Ti₃Pt₂Ga₄ in C2/m / r2SCAN / net magnetization 0.04 μ_B/atom
Ba₂FeTaO₆ in P4/mmm, (001) plane strained biaxially by +1.6% / HSE12s (remark: not the ground state) / net magnetization 0.50 μ_B/atom
CsCl-type FeAl, applied [001]–[110] shear of +1.5% / LDA / net magnetization 0.29 μ_B/atom
MnPt9Ge2 in P4/mmm / r2SCAN / net magnetization 0.00 μ_B/atom
Co₂Ga₂Se₅ in P3̄m1 / optB88-vdW / net magnetization 0.23 μ_B/atom
Co₂Ir₂Ni in Cm / PBEsol+SOC / net magnetization 0.61 μ_B/atom
MgTaCo4 in F-43m / r2SCAN / net magnetization 0.85 μ_B/atom
Ca₂GaSbN₄ in P2₁ / r2SCAN / net magnetization 0.00 μ_B/atom
Ba2LaCu2CoO7 in Pmmm / r2SCAN / net magnetization 0.00 μ_B/atom
orthorhombic YFeO₃ / BLYP (remark: in its own antiferromagnetic order) / net magnetization 0.00 μ_B/atom
Mn3MoO6 in R3 / r²SCAN+U (remark: the magnetic order is undecided) / net magnetization 0.50 μ_B/atom
WSiO₅ in Cc / r2SCAN / net magnetization 0.00 μ_B/atom